With r2SCAN, we obtain for Zn2Sr6Ba (space group C2/m) an elastic modulus c44 of 8.9 GPa, an elastic modulus c55 of 7.3 GPa, an elastic modulus c66 of 9.9 GPa, an elastic modulus c15 of 0.2 GPa, an elastic modulus c25 of -1.5 GPa and an elastic modulus c35 of -0.8 GPa.
Calculations on C11H12N2O (space group P21) with r2SCAN+rVV10 yield a CBM effective mass of 4.20 m_e.
With r2SCAN+rVV10, we obtain for ReAg3Cl7 (space group Cm) a rhenium electric field gradient (Vzz) of -8.69 ×10²¹ V/m², a (Vxx − Vyy)/Vzz at the Re site of 0.22, an absolute value of eQV_zz/h at the rhenium nucleus of 408 MHz and a frequency of the uppermost Re NQR line of 121 MHz.
Calculations on RuRhCa2O6 (space group P21/c) with r2SCAN yield a magnetic moment at the Rh site of 0.21 μB and a magnetic moment at the Ru site of 1.44 μB.